Calculated properties

When Ce2Ni5B4 (C2/m) is calculated with r²SCAN, the energy above hull is 14 meV/atom, the cohesive energy is 5.58 eV/atom, the states at Fermi level is 0.69 per eV per atom, the unenhanced Sommerfeld coefficient is 17.8 mJ/(mol K²) and the density is 7.64 g/cm³.
When D03 Fe3Ge is calculated with r²SCAN, the energy above hull is 65 meV/atom, the cohesive energy is 4.48 eV/atom, the states at Fermi level is 0.71 per eV per atom, the unenhanced Sommerfeld coefficient is 6.68 mJ/(mol K²) and the density is 8.38 g/cm³.
We ran r²SCAN on TaVO5 (P4/n) and found that its isochoric heat capacity (50 K) is 21.7 J/(mol K), its isochoric heat capacity (100 K) is 55.3 J/(mol K), its isochoric heat capacity (200 K) is 102.2 J/(mol K), its isochoric heat capacity (298 K) is 127.4 J/(mol K), its isochoric heat capacity (600 K) is 158.2 J/(mol K) and its isochoric heat capacity (1000 K) is 168.0 J/(mol K).
When Ti2RuRh (Fm-3m) is calculated with r²SCAN, the energy above hull is 31 meV/atom, the cohesive energy is 6.07 eV/atom, the states at Fermi level is 0.83 per eV per atom, the unenhanced Sommerfeld coefficient is 7.88 mJ/(mol K²) and the density is 8.56 g/cm³.
When BaCaRh2Ge2 (P4mm) is calculated with PBEsol+DMFT, the electronic heat capacity coefficient γ is 8.070 mJ/(mol K²).
We ran r²SCAN on Ba3In2Ge3 (Cmcm) and found that its energy above hull is 52 meV/atom, its cohesive energy is 3.43 eV/atom, its states at Fermi level is 0.18 per eV per atom, its unenhanced Sommerfeld coefficient is 3.36 mJ/(mol K²) and its density is 5.75 g/cm³.
When Hf3Zr3FeSe2 (P31m) is calculated with PBEsol+DMFT, the electronic heat capacity coefficient γ is 15.543 mJ/(mol K²).
When Ti6MnBi2 (P-62m) is calculated with r²SCAN, the energy above hull is 77 meV/atom, the cohesive energy is 4.14 eV/atom, the states at Fermi level is 0.64 per eV per atom, the unenhanced Sommerfeld coefficient is 13.59 mJ/(mol K²), the density is 7.52 g/cm³ and the formation energy with spin-orbit coupling is -0.131 eV/atom.
When Ti2NiGa3 (Pmm2) is calculated with r²SCAN, the energy above hull is 74 meV/atom, the cohesive energy is 4.21 eV/atom, the states at Fermi level is 0.42 per eV per atom, the unenhanced Sommerfeld coefficient is 5.88 mJ/(mol K²) and the density is 6.90 g/cm³.
We ran r²SCAN on CaLa2Pd9 (P4/mmm) and found that its energy above hull is 22 meV/atom, its cohesive energy is 4.63 eV/atom, its states at Fermi level is 0.34 per eV per atom, its unenhanced Sommerfeld coefficient is 9.5 mJ/(mol K²) and its density is 9.76 g/cm³.
When ordered Sr0.25Ca0.75Se (P4/mmm) is calculated with r²SCAN+rVV10, the vibrational entropy (50 K) is 7.0 J/(mol K), the vibrational entropy (100 K) is 25.0 J/(mol K), the vibrational entropy (200 K) is 53.6 J/(mol K), the vibrational entropy (298 K) is 72.2 J/(mol K), the vibrational entropy (600 K) is 106.2 J/(mol K) and the vibrational entropy (1000 K) is 131.6 J/(mol K).
We ran PBEsol+DMFT on Ca3NiIn3Ge2 (P-62m) and found that its electronic heat capacity coefficient γ is 5.364 mJ/(mol K²).